Computed values

* Ba4Sn3O10 (I4/mmm), Sn vacancy, site 2a at 0 0 0, in the growth that favours it most: r2SCAN with HSE06 band edges formation energy at the VBM for charge state +4 3.19 eV, formation energy at the VBM for charge state +1 4.91 eV, formation energy at the VBM for charge state 0 6.17 eV, formation energy at the VBM for charge state -1 7.75 eV, formation energy at the VBM for charge state -3 10.82 eV, formation energy at the VBM for charge state -4 12.57 eV
* kermesite (antimony oxysulfide), S-site N (NS), Wyckoff position 2i (0.49, 0.31, 0.2), at the chemical potential limit that most favours the defect: r2SCAN+rVV10 with HSE06 band edges (remark: further charges may be stable) formation energy at the VBM for charge state 0 3.06 eV, formation energy at the VBM for charge state -1 3.28 eV
* FeAs4 (C2221), Sn on As's site, site 8c at 0.18 0.19 0.62, in the growth that favours it most: r2SCAN with HSE06 band edges formation energy at the VBM for charge state 0 1.74 eV, formation energy at the VBM for charge state -1 1.76 eV
* ErBi₂O₄Cl (P4/mmm), Cl-on-O antisite defect (ClO), at the defect's most favorable μ limit: r2SCAN with HSE06 band edges (remark: further charges may be stable) formation energy at the VBM for charge state 0 2.47 eV
* cubic indium phosphide (F4̄3m), In-site W (WIn), at the defect's most favorable μ limit: r2SCAN+rVV10 with HSE06 band edges formation energy at the VBM for charge state +3 1.98 eV, formation energy at the VBM for charge state +2 1.84 eV, formation energy at the VBM for charge state +1 1.86 eV, formation energy at the VBM for charge state 0 3.00 eV, formation energy at the VBM for charge state -1 4.47 eV, formation energy at the VBM for charge state -2 6.52 eV
* lutetium niobate (P2/c), vacant O site (VO), Wyckoff position 4g (0.26, 0.44, 0.98), chemical potential limit giving the lowest defect formation energy: r2SCAN with HSE06 band edges (remark: further charges may be stable) formation energy at the VBM for charge state +2 -5.64 eV, formation energy at the VBM for charge state +1 -2.07 eV, formation energy at the VBM for charge state 0 1.58 eV
* orthorhombic CaZrO3 (Pnma), interstitial H, in the growth that favours it most: r2SCAN with HSE06 band edges formation energy at the VBM for charge state +1 -2.12 eV, formation energy at the VBM for charge state -1 6.33 eV
* ilmenite lithium niobate, Li-site Mg (MgLi), at the defect's most favorable μ limit: r2SCAN with HSE06 band edges (remark: further charges may be stable) formation energy at the VBM for charge state +1 -3.11 eV
* BaB2Se4 (Cccm), Se vacancy, site 8k at 0.25 0.25 0.14, in the growth that favours it most: r2SCAN+rVV10 with HSE06 band edges (remark: further charges may be stable) formation energy at the VBM for charge state +2 1.09 eV, formation energy at the VBM for charge state +1 2.11 eV, formation energy at the VBM for charge state 0 3.08 eV
* lanthanum rhodate (Pnma), La-on-Rh antisite defect (LaRh), at the defect's most favorable μ limit: r2SCAN with HSE06 band edges formation energy at the VBM for charge state +1 1.88 eV, formation energy at the VBM for charge state 0 2.16 eV
* BiCdS₂Br (C2/m), vacant Cd site (VCd), Wyckoff position 2a at (0, 0, 0), chemical potentials most favourable to the defect: r2SCAN with HSE06 band edges (remark: further charges may be stable) formation energy at the VBM for charge state +4 -1.15 eV, formation energy at the VBM for charge state +2 -0.13 eV, formation energy at the VBM for charge state 0 1.76 eV, formation energy at the VBM for charge state -2 3.59 eV
* Ba2OTe (P4/nmm), interstitial Ba, in the growth that favours it most: r2SCAN+rVV10 with HSE06 band edges formation energy at the VBM for charge state 0 2.89 eV, formation energy at the VBM for charge state -1 5.75 eV, formation energy at the VBM for charge state -2 8.97 eV
* InGeTe3 (R-3), interstitial H, in the growth that favours it most: r2SCAN+rVV10 with HSE06 band edges formation energy at the VBM for charge state +1 0.81 eV, formation energy at the VBM for charge state -1 2.58 eV
* CaAgP (P-62m), interstitial Ag, in the growth that favours it most: r2SCAN with HSE06 band edges formation energy at the VBM for charge state +1 3.29 eV, formation energy at the VBM for charge state 0 3.44 eV
* In₃GaO₆ (R3̄), Ga-on-In antisite defect (GaIn), at the defect's most favorable μ limit: r2SCAN with HSE06 band edges formation energy at the VBM for charge state +2 -0.68 eV
* MgGa₂SnAs₄ (I4̄2m), H at an interstitial site (Hᵢ), at the defect's most favorable μ limit: r2SCAN+rVV10 with HSE06 band edges formation energy at the VBM for charge state +1 1.09 eV, formation energy at the VBM for charge state -1 2.81 eV